Simulation summary

formula & space group & system & functional & conduction band minimum below the vacuum level [eV] \\
\hline
PdGeF6 & R-3 & (0001) surface, ending in half a plane of Pd over 3 F, from the bulk band edges & hybrid DFT (HSE06) & 5.70 \\
triclinic Cs2Ni(NO3)4 & P-1 & (010) surface, O (out of 3 O) termination above N, 2 O (out of 3 O) and O, from the bulk band edges & r2SCAN+U & 3.31 \\
tetragonal BaGe2P2 & P42mc & (001) surface, a half-occupied layer of Ba termination above 2 Ge, from the bulk band edges & DFT (r2SCAN) & 3.10 \\
monoclinic Cd4HgSeTe4 & Cm & (010) surface, 9.1 Å film & DFT (LDA) & 4.08 \\